{"compound": "As1 Ba2 Pt8", "space_group": "Amm2", "method": "r2SCAN meta-GGA", "formation energy relative to the convex hull [meV per atom]": 0.0, "cohesive energy per atom [eV atom⁻¹]": 5.44, "total DOS at the Fermi energy [per eV per atom]": 0.46, "Sommerfeld constant without mass enhancement [mJ/(mol K²)]": 12.0, "ρ [g/cm^3]": 14.54, "formation enthalpy with spin-orbit coupling [eV atom⁻¹]": -0.633}
{"compound": "Fe2CoPt", "space_group": "I4/mmm", "method": "r2SCAN meta-GGA", "formation energy relative to the convex hull [meV per atom]": 98, "cohesive energy per atom [eV atom⁻¹]": 5.12, "total DOS at the Fermi energy [per eV per atom]": 0.63, "Sommerfeld constant without mass enhancement [mJ/(mol K²)]": 5.96, "ρ [g/cm^3]": 11.79, "formation enthalpy with spin-orbit coupling [eV atom⁻¹]": -0.178}
{"compound": "C2 P1 S1 Ta4", "space_group": "P-6m2", "method": "r2SCAN meta-GGA", "formation energy relative to the convex hull [meV per atom]": 89, "cohesive energy per atom [eV atom⁻¹]": 7.49, "total DOS at the Fermi energy [per eV per atom]": 0.32, "Sommerfeld constant without mass enhancement [mJ/(mol K²)]": 5.92, "ρ [g/cm^3]": 12.41, "formation enthalpy with spin-orbit coupling [eV atom⁻¹]": -0.812}
{"compound": "YCuGa", "space_group": "P-6m2", "method": "r2SCAN meta-GGA", "formation energy relative to the convex hull [meV per atom]": 12, "cohesive energy per atom [eV atom⁻¹]": 4.19, "total DOS at the Fermi energy [per eV per atom]": 0.50, "Sommerfeld constant without mass enhancement [mJ/(mol K²)]": 3.54, "ρ [g/cm^3]": 6.42}
{"compound": "As2 Ni3", "space_group": "C2/m", "method": "r2SCAN meta-GGA", "formation energy relative to the convex hull [meV per atom]": 82, "cohesive energy per atom [eV atom⁻¹]": 4.15, "total DOS at the Fermi energy [per eV per atom]": 0.50, "Sommerfeld constant without mass enhancement [mJ/(mol K²)]": 5.85, "ρ [g/cm^3]": 8.32, "observed": "As2 Ni3 (tetragonal): density 7.86 g/cm³ (273 K)"}
{"compound": "Au4In2Bi3", "space_group": "C2/m", "method": "r²SCAN+rVV10", "formation energy relative to the convex hull [meV per atom]": 101, "cohesive energy per atom [eV atom⁻¹]": 3.15, "total DOS at the Fermi energy [per eV per atom]": 0.42, "Sommerfeld constant without mass enhancement [mJ/(mol K²)]": 8.82, "ρ [g/cm^3]": 12.36, "formation enthalpy with spin-orbit coupling [eV atom⁻¹]": -0.017}
{"compound": "C1 P3 Te4 Y8", "space_group": "R-3m", "method": "r²SCAN+rVV10", "formation energy relative to the convex hull [meV per atom]": 19, "cohesive energy per atom [eV atom⁻¹]": 5.58, "total DOS at the Fermi energy [per eV per atom]": 0.35, "Sommerfeld constant without mass enhancement [mJ/(mol K²)]": 13.3, "ρ [g/cm^3]": 5.54, "formation enthalpy with spin-orbit coupling [eV atom⁻¹]": -1.635}
{"compound": "Ca4 Mg1 Pd3", "space_group": "I4/mcm", "method": "r2SCAN meta-GGA", "formation energy relative to the convex hull [meV per atom]": 31, "cohesive energy per atom [eV atom⁻¹]": 3.38, "total DOS at the Fermi energy [per eV per atom]": 0.43, "Sommerfeld constant without mass enhancement [mJ/(mol K²)]": 8.16, "ρ [g/cm^3]": 4.47}
{"compound": "Ca1 Rh1 Si2", "space_group": "Pnma", "method": "r2SCAN meta-GGA", "formation energy relative to the convex hull [meV per atom]": 51, "cohesive energy per atom [eV atom⁻¹]": 4.98, "total DOS at the Fermi energy [per eV per atom]": 0.45, "Sommerfeld constant without mass enhancement [mJ/(mol K²)]": 4.28, "ρ [g/cm^3]": 4.61}
{"compound": "Ca6 Ru1 Sr2", "space_group": "Fm-3m", "method": "r2SCAN meta-GGA", "formation energy relative to the convex hull [meV per atom]": 42, "cohesive energy per atom [eV atom⁻¹]": 2.45, "total DOS at the Fermi energy [per eV per atom]": 0.76, "Sommerfeld constant without mass enhancement [mJ/(mol K²)]": 16.11, "ρ [g/cm^3]": 2.29}
{"compound": "CaInGa4", "space_group": "P6/mmm", "method": "r2SCAN meta-GGA", "formation energy relative to the convex hull [meV per atom]": 116, "cohesive energy per atom [eV atom⁻¹]": 2.88, "total DOS at the Fermi energy [per eV per atom]": 0.33, "Sommerfeld constant without mass enhancement [mJ/(mol K²)]": 4.74, "ρ [g/cm^3]": 5.84}
{"compound": "Ni1 Te4 Ti2", "space_group": "C2/m", "method": "r2SCAN meta-GGA", "formation energy relative to the convex hull [meV per atom]": 92, "cohesive energy per atom [eV atom⁻¹]": 3.95, "total DOS at the Fermi energy [per eV per atom]": 0.47, "Sommerfeld constant without mass enhancement [mJ/(mol K²)]": 7.84, "ρ [g/cm^3]": 6.76, "formation enthalpy with spin-orbit coupling [eV atom⁻¹]": -0.640}
{"compound": "Au4 Ga8 Si1 Sr1", "space_group": "P4mm", "method": "r2SCAN meta-GGA", "formation energy relative to the convex hull [meV per atom]": 8, "cohesive energy per atom [eV atom⁻¹]": 3.40, "total DOS at the Fermi energy [per eV per atom]": 0.31, "Sommerfeld constant without mass enhancement [mJ/(mol K²)]": 10.4, "ρ [g/cm^3]": 8.92, "formation enthalpy with spin-orbit coupling [eV atom⁻¹]": -0.361}
{"compound": "Y3AuS", "space_group": "Pnma", "method": "r²SCAN+rVV10", "formation energy relative to the convex hull [meV per atom]": 37, "cohesive energy per atom [eV atom⁻¹]": 5.30, "total DOS at the Fermi energy [per eV per atom]": 0.43, "Sommerfeld constant without mass enhancement [mJ/(mol K²)]": 5.05, "ρ [g/cm^3]": 6.63, "formation enthalpy with spin-orbit coupling [eV atom⁻¹]": -1.332}
{"compound": "Sr1 Y1 Zn2", "space_group": "P4/mmm", "method": "r2SCAN meta-GGA", "formation energy relative to the convex hull [meV per atom]": 113, "cohesive energy per atom [eV atom⁻¹]": 2.44, "total DOS at the Fermi energy [per eV per atom]": 0.56, "Sommerfeld constant without mass enhancement [mJ/(mol K²)]": 5.24, "ρ [g/cm^3]": 5.04}
{"compound": "Cd1 Hg1 Se1 Te1", "space_group": "R3m", "method": "r²SCAN+rVV10", "formation energy relative to the convex hull [meV per atom]": 41, "cohesive energy per atom [eV atom⁻¹]": 2.22, "total DOS at the Fermi energy [per eV per atom]": 0.003, "Sommerfeld constant without mass enhancement [mJ/(mol K²)]": 0.024, "ρ [g/cm^3]": 6.83, "formation enthalpy with spin-orbit coupling [eV atom⁻¹]": -0.411}